First-principles data

Pd4CuZn5 [P4/mmm] | r²SCAN | bulk modulus: 155 GPa
Bi3Se4Br [C2/m, #12] | r2SCAN+rVV10 | bulk modulus: 35 GPa
LaFe4Sb12 [Im-3] | BLYP | bulk modulus: 68 GPa [experiment: bulk modulus = 89 GPa (skutterudite, 298 K, 99% dense)]
Li2CO3·H2O [P21/c, #14] | r2SCAN+rVV10 | bulk modulus: 46 GPa
Bi2Pd4Ba3 [C2/m, #12] | r2SCAN+rVV10 | bulk modulus: 56 GPa
Zr5HfO6 [P-62m, #189] | HSE | bulk modulus: 217 GPa
Fe7O8 [P-1, #2] | r2SCAN+U | bulk modulus: 156 GPa
CoCuS2 [P21/m, #11] | PET-OMat-S (machine-learned potential) | bulk modulus: 97 GPa
Au3PtBa2 [Pmm2, #25] | r²SCAN | bulk modulus: 57 GPa
MgAg2S2 [P21/c, #14] | GGA-PBEsol | bulk modulus: 68 GPa
GaInAg2S4 [I-4, #82] | r²SCAN | bulk modulus: 63 GPa
GaZnRh4Fe2 [P4/mmm, #123] | r²SCAN | bulk modulus: 217 GPa